Computed values

With DFT (r2SCAN), we obtain for monoclinic Ru(TeO3)2 (space group P2_1/c) a convex hull distance ΔE_hull of 39 meV/atom, a cohesive energy Ec of 4.16 eV/atom, a crystallographic density Dx of 5.13 g/cm3 and a spin-orbit-corrected formation energy per atom of -1.052 eV/atom.
Calculations on Y2TiS5 (space group Pnma) with DFT (r2SCAN) yield a convex hull distance ΔE_hull of 43 meV/atom, a cohesive energy Ec of 5.49 eV/atom and a crystallographic density Dx of 4.14 g/cm3.
With DFT (r2SCAN), we obtain for monoclinic PaO(AsO4) (space group C2/c) a convex hull distance ΔE_hull of 0.0 meV/atom, a cohesive energy Ec of 5.94 eV/atom, a crystallographic density Dx of 5.46 g/cm3 and a spin-orbit-corrected formation energy per atom of -2.608 eV/atom.
Calculations on NaInGa2I4 (space group P2/m) with r2SCAN+rVV10 yield a convex hull distance ΔE_hull of 103 meV/atom, a cohesive energy Ec of 2.56 eV/atom, a crystallographic density Dx of 4.54 g/cm3 and a spin-orbit-corrected formation energy per atom of -0.590 eV/atom.
With r2SCAN+U, we obtain for monoclinic Ca3Co3(AsO4)4 (space group P2_1/c) a convex hull distance ΔE_hull of 13 meV/atom and a crystallographic density Dx of 4.05 g/cm3.
Calculations on hexagonal Ga2(SeO3)3 (space group P6_3/m) with DFT (r2SCAN) yield a convex hull distance ΔE_hull of 0.0 meV/atom, a cohesive energy Ec of 4.01 eV/atom and a crystallographic density Dx of 3.49 g/cm3.
With r2SCAN+rVV10, we obtain for orthorhombic CsKPtS2 (space group Imm2) a convex hull distance ΔE_hull of 31 meV/atom, a cohesive energy Ec of 3.89 eV/atom, a crystallographic density Dx of 5.41 g/cm3 and a spin-orbit-corrected formation energy per atom of -1.080 eV/atom.
Calculations on RaGaSiH (space group P3m1) with DFT (r2SCAN) yield a convex hull distance ΔE_hull of 16 meV/atom, a cohesive energy Ec of 3.25 eV/atom, a crystallographic density Dx of 6.09 g/cm3 and a spin-orbit-corrected formation energy per atom of -0.429 eV/atom.
Calculations on monoclinic CsKCoBr4 (space group P2_1/m) with r2SCAN+U+rVV10 yield a convex hull distance ΔE_hull of 1 meV/atom and a crystallographic density Dx of 3.84 g/cm3.
Calculations on triclinic Li2SrHfCl8 (space group P-1) with r2SCAN+rVV10 yield a convex hull distance ΔE_hull of 65 meV/atom, a cohesive energy Ec of 4.17 eV/atom, a crystallographic density Dx of 3.03 g/cm3 and a spin-orbit-corrected formation energy per atom of -2.303 eV/atom.
With r2SCAN+rVV10, we obtain for C22H18CuEr2N2O18 (space group P-1) (remark: 4f levels left out) a convex hull distance ΔE_hull of 156 meV/atom, a crystallographic density Dx of 2.64 g/cm3 and a net magnetic moment excluding 4f moments of 1 μB per formula unit.
With DFT (r2SCAN), we obtain for rhombohedral Li8PdO6 (space group R-3) a convex hull distance ΔE_hull of 4 meV/atom, a cohesive energy Ec of 4.01 eV/atom and a crystallographic density Dx of 3.44 g/cm3.
With DFT (r2SCAN), we obtain for Sc11Sb3O24 (space group P1) a convex hull distance ΔE_hull of 0.0 meV/atom, a cohesive energy Ec of 6.41 eV/atom, a crystallographic density Dx of 4.77 g/cm3 and a spin-orbit-corrected formation energy per atom of -3.246 eV/atom.
With r2SCAN+rVV10, we obtain for ScH2I3 (space group P63/mmc) a convex hull distance ΔE_hull of 50 meV/atom, a cohesive energy Ec of 3.12 eV/atom, a crystallographic density Dx of 3.57 g/cm3 and a spin-orbit-corrected formation energy per atom of -0.898 eV/atom.
With DFT (r2SCAN), we obtain for triclinic BaCoS2 (space group P-1) a convex hull distance ΔE_hull of 53 meV/atom, a cohesive energy Ec of 4.58 eV/atom and a crystallographic density Dx of 4.68 g/cm3.
With r2SCAN+rVV10, we obtain for KMgPdCl6 (space group C2) a convex hull distance ΔE_hull of 60 meV/atom, a cohesive energy Ec of 3.21 eV/atom and a crystallographic density Dx of 2.68 g/cm3.
Calculations on monoclinic Na2CeMgS4 (space group P2/m) with DFT (r2SCAN) yield a convex hull distance ΔE_hull of 25 meV/atom, a cohesive energy Ec of 4.20 eV/atom and a crystallographic density Dx of 3.22 g/cm3.
With DFT (r2SCAN), we obtain for monoclinic Cu(HSO4)2 (space group P2_1/c) a convex hull distance ΔE_hull of 0.0 meV/atom, a cohesive energy Ec of 4.07 eV/atom and a crystallographic density Dx of 2.86 g/cm3.
With DFT (r2SCAN), we obtain for orthorhombic ScVPt2Sn2 (space group Pmn2_1) a convex hull distance ΔE_hull of 0.0 meV/atom, a cohesive energy Ec of 5.26 eV/atom, a crystallographic density Dx of 9.88 g/cm3 and a spin-orbit-corrected formation energy per atom of -0.817 eV/atom.
Calculations on orthorhombic Sn2SeS (space group Pmn2_1) with r2SCAN+rVV10 yield a convex hull distance ΔE_hull of 5 meV/atom, a cohesive energy Ec of 3.67 eV/atom, a crystallographic density Dx of 5.59 g/cm3 and a spin-orbit-corrected formation energy per atom of -0.486 eV/atom.
With r2SCAN+U, we obtain for triclinic K2NiPd3F12 (space group P1) a convex hull distance ΔE_hull of 59 meV/atom and a crystallographic density Dx of 3.77 g/cm3.
Calculations on RbBaAsSe4 (space group P21/m) with r2SCAN+rVV10 yield a convex hull distance ΔE_hull of 0.0 meV/atom, a cohesive energy Ec of 3.56 eV/atom and a crystallographic density Dx of 4.49 g/cm3.
Calculations on monoclinic RbLiSnS2 (space group C2/m) with r2SCAN+rVV10 yield a convex hull distance ΔE_hull of 30 meV/atom, a cohesive energy Ec of 3.51 eV/atom, a crystallographic density Dx of 3.40 g/cm3 and a spin-orbit-corrected formation energy per atom of -1.096 eV/atom.
Calculations on monoclinic RbLaPd2H6 (space group C2/c) with DFT (r2SCAN) yield a convex hull distance ΔE_hull of 74 meV/atom, a cohesive energy Ec of 3.09 eV/atom and a crystallographic density Dx of 4.56 g/cm3.
Calculations on rhombohedral Ba3Ga(BO3)3 (space group R-3) with DFT (r2SCAN) yield a convex hull distance ΔE_hull of 0.0 meV/atom, a cohesive energy Ec of 6.17 eV/atom and a crystallographic density Dx of 5.20 g/cm3.
With DFT (r2SCAN), we obtain for Sm(CN2)Cl (space group P21/m) (remark: 4f levels left out) a convex hull distance ΔE_hull of 0.0 meV/atom and a crystallographic density Dx of 5.05 g/cm3.
Calculations on KInCr2O8 (space group R-3) with DFT (r2SCAN) yield a convex hull distance ΔE_hull of 0.0 meV/atom, a cohesive energy Ec of 4.67 eV/atom and a crystallographic density Dx of 3.73 g/cm3.
Calculations on trigonal Nb3SI4Cl3 (space group P3m1) with r2SCAN+rVV10 yield a convex hull distance ΔE_hull of 1 meV/atom, a cohesive energy Ec of 4.17 eV/atom, a crystallographic density Dx of 5.03 g/cm3 and a spin-orbit-corrected formation energy per atom of -1.145 eV/atom.
With r2SCAN+U+rVV10, we obtain for rhombohedral Tl3MnIn3Cl8 (space group R-3m) a convex hull distance ΔE_hull of 88 meV/atom, a crystallographic density Dx of 4.39 g/cm3 and a spin-orbit-corrected formation energy per atom of -1.067 eV/atom.
With r2SCAN+rVV10, we obtain for monoclinic Tl2Ag2ThTe4 (space group C2/m) a convex hull distance ΔE_hull of 12 meV/atom, a cohesive energy Ec of 3.72 eV/atom, a crystallographic density Dx of 8.01 g/cm3 and a spin-orbit-corrected formation energy per atom of -0.639 eV/atom.
With r2SCAN+rVV10, we obtain for α-Ti(HPO4)2·H2O a convex hull distance ΔE_hull of 0.0 meV/atom, a cohesive energy Ec of 5.06 eV/atom and a crystallographic density Dx of 2.72 g/cm3. When Ti(HPO4)2·H2O (P21/c) is measured, the density is 2.61 g/cm³ (α).
With r2SCAN+rVV10, we obtain for tetragonal RbAg2Cd2Cl7 (space group I4/mmm) a convex hull distance ΔE_hull of 33 meV/atom, a cohesive energy Ec of 2.90 eV/atom and a crystallographic density Dx of 4.28 g/cm3.